- PdIn/4H-SiC (0001̄) interface: r²SCAN interface energy E_int 1.64 J m⁻²
- cristobalite-type GeO₂ (P4₁2₁2): r²SCAN bandgap pressure coefficient α_P 5.4 meV/GPa, calculated slope of E_g versus the natural logarithm of volume -0.11 eV, calculated dE_g^dir/d ln V -0.11 eV, bulk modulus 20.4 GPa; vs experiment: GeO2 (amorphous): bulk modulus = 24 GPa (adiabatic)